First-principles data

formula; space group; method; remark; result
weissbergite (TlSbS2); -; vdW-DF2; it relaxed far from the starting structure; "unit-cell volume 512.2 Å³; number of formula units Z 4"
Sc4Zr5S9; P-6m2; r2SCAN+rVV10; -; unit cell volume (Z = 1) 317.3 Å³
hexagonal V3GaC2; P63/mmc; r²SCAN; -; volume of the conventional unit cell (12 atoms) 130.1 Å³
orthorhombic BaMnO2Br; Cmcm; r2SCAN+U; -; unit cell volume (20 atoms) 442.2 Å³
monoclinic Mn4(SeO3)3(TeO3); Pm; r2SCAN+U; -; volume of the conventional unit cell (Z = 1) 252.8 Å³
orthorhombic Sc2Cu2Sn; Cmmm; r²SCAN; -; unit-cell volume (10 atoms) 181.6 Å³
orthorhombic GeSiCSn; Pmn21; GGA-PBEsol; -; "volume of the conventional unit cell 134.4 Å³; number of formula units Z 2"
Al4BP5; I-4m2; LAK; -; "conventional cell volume (Z = 2) 378.1 Å³; volume per atom 18.90 Å³"
tetragonal AlTiPt6; P4/mmm; PET-MAD-S 1.6 (machine-learned potential); -; "cell volume V 119.4 Å³; number of atoms in the cell 8; volume per atom 14.92 Å³"
monoclinic Sb3B5As8; Pm; PET-MAD-S 1.6 (machine-learned potential); -; "unit cell volume 334.6 Å³; number of formula units Z 1"
hexagonal Li6CSe; P-6m2; GGA-PBEsol; -; "volume of the conventional unit cell 103.9 Å³; number of formula units Z 1"
ScGe2SbTe5; P3m1; rev-vdW-DF2; -; "volume of the unit cell 262.3 Å³; number of atoms in the cell 9; volume per atom 29.15 Å³"
hexagonal Cu2HfSn; P63/mmc; r²SCAN; -; "unit cell volume 132.6 Å³; number of atoms in the cell 8"
CdAs2; I4122; PET-MAD-S 1.6 (machine-learned potential); -; "unit cell volume (12 atoms) 306.8 Å³; volume per atom 25.57 Å³"
orthorhombic Cs2LiVS4; Fddd; GGA-PBEsol; -; unit cell volume (Z = 8) 1902 Å³
tetragonal SrRuP; P4/nmm; HSE; -; "unit-cell volume 145.8 Å³; number of formula units Z 2"